DFT results

| formula | space group | functional | remark | E_form [eV/atom] |
|---|---|---|---|---|
| NbIr2 | Cmcm, orthorhombic | GGA-PBEsol | - | -0.46 |
| La2Rh3Ge | R-3m, rhombohedral | PET-OMat-S (machine-learned potential) | - | -0.83 |
| CaRuInGe2 | Pnma, orthorhombic | r²SCAN | - | -0.42 |
| BaSrTiSnO6 | F-43m, cubic | GGA-PBEsol | - | -2.77 |
| Ni5O6 | C2/m, monoclinic | r²SCAN+U | - | -1.07 |
| ZrGe (zirconium monogermanide) | Cmcm, orthorhombic | r²SCAN | - | -0.86 |
| Ba4Si3O10 | I4/mmm, tetragonal | LDA | doubtful: it includes the strain energy of another functional's geometry | -3.08 |
| K2ScO6Cl | Fm-3m, cubic | r²SCAN | - | -1.10 |